Calculated properties

trigonal Mg2CoCl6 (magnesium cobalt chloride) (#162) by r²SCAN+U+rVV10 => average Mg Bader charge 1.74 e, average Co Bader charge 1.27 e, average Cl Bader charge -0.79 e
Rb5P4 (C2/m) by r²SCAN+rVV10 => energy above the convex hull 0.0 meV atom⁻¹, cohesive energy per atom 2.56 eV per atom, D_calc 3.25 g/cm³
K3HF2 (Immm) by HSE06+BSE => lowest direct exciton binding energy 1.937 eV, photon energy of the first optically allowed exciton resonance 4.048 eV, real part of the complex refractive index at 589 nm with excitonic effects 1.638
orthorhombic BaGeN2 (#61) by HSE06 hybrid DFT => calculated smallest direct band-gap energy Eg,dir 3.80 eV
TlRaVS4 (P21/m) by r²SCAN+rVV10 => calculated smallest direct band-gap energy Eg,dir 1.94 eV, calculated band gap with SOC 1.81 eV
rhombohedral Tl3Y3NpS8 (thallium yttrium neptunium sulfide) (#166) by r²SCAN+rVV10 => in-plane (ab) electron effective mass 2.9 m0
monoclinic KNaGa2I4 (potassium sodium gallium iodide) (#10) by r²SCAN+rVV10 => band center ε_5p − E_VBM of occupied I states -1.88 eV
monoclinic Y2MgVO6 (yttrium magnesium vanadium oxide) (#12) by r²SCAN+U shifted to the HSE06 gap => direct absorption onset at α = 1 μm⁻¹ 3.91 eV, calculated offset of the absorption onset above the band gap 0.90 eV, direct absorption onset at α = 10 μm⁻¹ 4.79 eV, linear absorption coefficient (direct transitions, 589 nm) 0.00 per μm, maximum theoretical PV efficiency for a 0.5-micrometer-thick absorber (direct absorption only) 0.7 %
rhombohedral Ba4Ir3NbO12 (barium iridium niobium oxide) (#166) by r2SCAN meta-GGA => phonon band centre 313 cm^-1, Debye temperature from the first moment of the phonon density of states 601 K, largest frequency gap in the phonon band structure 74 cm^-1, zero-point energy 58.2 meV atom⁻¹, cV(298 K) 0.283 kJ/(kg K)
triclinic CuIrF6 (copper iridium fluoride) (#2) by HSE06 hybrid DFT => calculated band gap Eg 2.06 eV
olivine-type lithium lutetium silicate by r2SCAN meta-GGA => nearest-neighbour Si–O distance 1.61 Å, nearest-neighbour Li–O distance 2.15 Å, nearest-neighbour Lu–O distance 2.17 Å
orthorhombic BeLi2GeS4 (#20) by HSE06 hybrid DFT => calculated band gap Eg 3.43 eV
orthorhombic MgCrO3 (magnesium chromium oxide) (#63) by HSE06 hybrid DFT (remark: doubtful: it includes the strain energy of another functional's geometry) => formation energy per atom -2.21 eV per atom
monoclinic IrAsP (#4) by r2SCAN meta-GGA => C46 -29.9 GPa
Ta2Fe3Sn (P63/mmc) by r2SCAN meta-GGA => atomic volume 14.9 Å³/atom
Nb6IrCo (I4/mmm), on the lattice of V6IrCo by PBEsol+DMFT => maximum long-time d-shell magnetic moment in the paramagnetic phase 0.187 μ_B, maximum short-time (τ = 0) d-shell moment 1.705 μ_B, effective mass enhancement 1.137